Computed values

Calculations on p-type transport in P6S18Zn4 in #12 with HSE06 with spin–orbit coupling yield a S (900 K, doping 1e+18 cm⁻³) of 700 μV/K, a S (900 K, doping 1e+19 cm⁻³) of 502 μV/K, a S (900 K, doping 1e+20 cm⁻³) of 304 μV/K and a S (900 K, doping 1e+21 cm⁻³) of 110 μV/K.
With HSE06 with spin–orbit coupling, we obtain for electrons in the conduction band of cation-ordered wurtzite N4WZn3 a S (900 K, doping 1e+18 cm⁻³) of -807 μV/K, a S (900 K, doping 1e+19 cm⁻³) of -609 μV/K, a S (900 K, doping 1e+20 cm⁻³) of -411 μV/K and a S (900 K, doping 1e+21 cm⁻³) of -219 μV/K.
With HSE06 with spin–orbit coupling, we obtain for holes in Sr2ZnF6 in Cmce (remark: The holes are so heavy that they may hop rather than move in bands, which the calculation assumes) a S (900 K, doping 1e+18 cm⁻³) of 859 μV/K, a S (900 K, doping 1e+19 cm⁻³) of 661 μV/K, a S (900 K, doping 1e+20 cm⁻³) of 462 μV/K and a S (900 K, doping 1e+21 cm⁻³) of 262 μV/K.
Calculations on electrons in the conduction band of F6O2SbV in #2 with HSE06 with spin–orbit coupling (remark: The electrons are so heavy that they may hop rather than move in bands, which the calculation assumes) yield a S (900 K, doping 1e+18 cm⁻³) of -804 μV/K, a S (900 K, doping 1e+19 cm⁻³) of -606 μV/K, a S (900 K, doping 1e+20 cm⁻³) of -407 μV/K and a S (900 K, doping 1e+21 cm⁻³) of -205 μV/K.
With HSE06 with spin–orbit coupling, we obtain for p-type transport in HgS2Zn in #31 a S (900 K, doping 1e+18 cm⁻³) of 669 μV/K, a S (900 K, doping 1e+19 cm⁻³) of 472 μV/K, a S (900 K, doping 1e+20 cm⁻³) of 278 μV/K and a S (900 K, doping 1e+21 cm⁻³) of 123 μV/K.
With r2SCAN with spin–orbit coupling, we obtain for p-type transport in Al3N4Y in #8 a S (900 K, doping 1e+18 cm⁻³) of 789 μV/K, a S (900 K, doping 1e+19 cm⁻³) of 591 μV/K, a S (900 K, doping 1e+20 cm⁻³) of 392 μV/K and a S (900 K, doping 1e+21 cm⁻³) of 197 μV/K.
With r2SCAN with spin–orbit coupling, we obtain for electrons in the conduction band of AlGaO2 in #166 (remark: The undoped crystal's own electrons and holes change the coefficient by 10 μV/K or more up to 10²⁰ per cm³ at 300 K, up to 10²⁰ at 600 K and up to 10²⁰ at 900 K, and the second set's often at heavier doping and lower temperature too. Those values, of which some even have their sign reversed, hang on the overlap, and on giving electrons and holes the same relaxation time. r2SCAN can close a real gap. HSE06 gives these bands a gap of 0.08 eV) a S (900 K, doping 1e+18 cm⁻³) of 33 μV/K, a S (900 K, doping 1e+19 cm⁻³) of 28 μV/K, a S (900 K, doping 1e+20 cm⁻³) of -33 μV/K and a S (900 K, doping 1e+21 cm⁻³) of -122 μV/K.
Calculations on p-type transport in zinc tantalate in #12 with HSE06 with spin–orbit coupling yield a S (900 K, doping 1e+18 cm⁻³) of 802 μV/K, a S (900 K, doping 1e+19 cm⁻³) of 604 μV/K, a S (900 K, doping 1e+20 cm⁻³) of 406 μV/K and a S (900 K, doping 1e+21 cm⁻³) of 209 μV/K.
Calculations on p-type transport in GaGe2NaO6 clinopyroxene with HSE06 with spin–orbit coupling yield a S (900 K, doping 1e+18 cm⁻³) of 834 μV/K, a S (900 K, doping 1e+19 cm⁻³) of 636 μV/K, a S (900 K, doping 1e+20 cm⁻³) of 438 μV/K and a S (900 K, doping 1e+21 cm⁻³) of 242 μV/K.
With r2SCAN with spin–orbit coupling, we obtain for electrons in the conduction band of Bi3LaMg3 in #148 (remark: The undoped crystal's own electrons and holes change the coefficient by 10 μV/K or more up to 10¹⁹ per cm³ at 600 K and up to 10¹⁹ at 900 K, and the second set's often at heavier doping and lower temperature too. Those values, of which some even have their sign reversed, hang on the gap, and on giving electrons and holes the same relaxation time. r2SCAN usually makes a gap too narrow. HSE06 gives these bands a gap of 0.48 eV) a S (900 K, doping 1e+18 cm⁻³) of 67 μV/K, a S (900 K, doping 1e+19 cm⁻³) of -163 μV/K, a S (900 K, doping 1e+20 cm⁻³) of -321 μV/K and a S (900 K, doping 1e+21 cm⁻³) of -136 μV/K.
Calculations on electrons in Na2S5 in Pnma with HSE06 with spin–orbit coupling yield a S (900 K, doping 1e+18 cm⁻³) of -766 μV/K, a S (900 K, doping 1e+19 cm⁻³) of -568 μV/K, a S (900 K, doping 1e+20 cm⁻³) of -370 μV/K and a S (900 K, doping 1e+21 cm⁻³) of -172 μV/K.
With r2SCAN with spin–orbit coupling, we obtain for holes in InNbO4 in P2/c a S (900 K, doping 1e+18 cm⁻³) of 865 μV/K, a S (900 K, doping 1e+19 cm⁻³) of 667 μV/K, a S (900 K, doping 1e+20 cm⁻³) of 469 μV/K and a S (900 K, doping 1e+21 cm⁻³) of 273 μV/K.